DFT results

half-Heusler LaPdBi (temperature: 300, bands: hse06, carriers: holes, doping: 19) was studied in AMSET without the carriers' screening of phonons (r2SCAN's bands fitted to HSE06's, with spin-orbit coupling), where its p-type Seebeck coefficient S (10¹⁹ cm⁻³, 300 K, AMSET) equals 192 μV K⁻¹, its maximum p-type power factor at 300 K from AMSET equals 29.7 μW/(cm K²), its maximum p-type power factor along the best axis at 300 K from AMSET equals 29.7 μW/(cm K²), its p-type power factor anisotropy at 300 K (AMSET, best-axis peak over worst-axis value at the same doping) equals 1.0 and its dimensionless figure of merit at 300 K, optimized over hole concentration, for an assumed phonon thermal conductivity equals 0.61.